{"compound": "orthorhombic PtW", "space_group": "Amm2, orthorhombic", "method": "r2SCAN meta-GGA", "unscreened free-electron (Drude) plasma energy [eV]": 3.00, "minimum principal-axis bare plasma energy ħω_p,min [eV]": 2.73, "solar absorptivity of the opaque material [%]": 39, "visible light transmission (VLT) through a 10 nm film [%]": 13, "spectral width of the indefinite-permittivity range [eV]": 0.00, "interband ε2 averaged over 800–2500 nm": 52}
{"compound": "orthorhombic Be3H2S2Se2", "space_group": "Fdd2, orthorhombic", "method": "HSE06 hybrid DFT", "calculated Eg^dir [eV]": 4.18, "calculated Eg^SOC [eV]": 4.11}
{"compound": "Pnma Ru4Si3(001) grown on F-43m ZnS(100)", "method": "r2SCAN+rVV10", "minimum interfacial distance [angstrom]": 2.12, "interface dipole barrier [eV]": -2.08}
{"compound": "orthorhombic Ir2RuV", "space_group": "Ama2, orthorhombic", "method": "r2SCAN meta-GGA", "ε2^inter(3 eV)": 36, "ε2^inter(5 eV)": 11}
{"compound": "trigonal Br2F6NbTl3", "space_group": "P-3m1, trigonal", "method": "r2SCAN shifted to the HSE06 gap", "static index of refraction (electronic only)": 1.96, "optical dielectric constant": 3.85, "refractive index n (λ = 589 nm)": 2.04, "static electronic birefringence": 0.135, "Δn(589 nm)": 0.158, "Abbe no.": 15}
{"compound": "PtPd5As", "space_group": "P4/mmm", "method": "SevenNet-0 (machine-learned potential)", "remark": "without LO-TO splitting", "top zone-centre optical mode [cm⁻¹]": 199}
{"compound": "LaMgCuP2", "space_group": "P3m1", "system": "(11-20) surface, ending in LaMgCuP2 over LaMgCuP2, from the bulk band edges", "method": "HSE06 hybrid DFT", "VBM depth below vacuum [eV]": 4.01}
{"compound": "orthorhombic CoScSn3", "space_group": "Cmmm, orthorhombic", "method": "r2SCAN meta-GGA", "plasma frequency ωp [eV]": 3.31, "Fermi velocity vF (rms) [×10⁵ m/s]": 4.37, "bulk resistivity × electron mean free path [×10⁻¹⁶ Ω m²]": 21.1, "lowest Drude plasma frequency [eV]": 1.89, "largest intraband plasma frequency [eV]": 3.99, "best-axis ρλ [×10⁻¹⁶ Ω m²]": 14.6}
{"compound": "rhombohedral Na3S16Sc8Zr3(10-14)", "space_group": "R3m, rhombohedral", "method": "r2SCAN meta-GGA", "surface energy γ [J/m2]": 0.55}
{"compound": "tetragonal Ge2HfSb2Zr", "space_group": "P4mm, tetragonal", "method": "r2SCAN meta-GGA", "calculated density [g/cm^3]": 8.700, "mean nearest-neighbour (NN) spacing [angstrom]": 2.842, "a-axis length [angstrom]": 3.812, "c [angstrom]": 8.648, "average distance from the Hf site to its 9 nearest neighbors [angstrom]": 2.930}
{"compound": "tetragonal Dy2Ni2Pb", "space_group": "P4/mbm, tetragonal", "method": "r2SCAN meta-GGA", "r2SCAN resistivity of a square wire of width 8 nm at room temperature [uOhm cm]": 22.1}
{"compound": "Cu(111) in contact with WSi2(110)", "method": "r2SCAN+rVV10", "ideal work of separation (W_sep) [J/m2]": 3.33, "work of adhesion (limited to the metal's work of cohesion) [J/m2]": 3.33, "wetting angle θ [°]": 37, "interfacial spacing d [angstrom]": 2.11}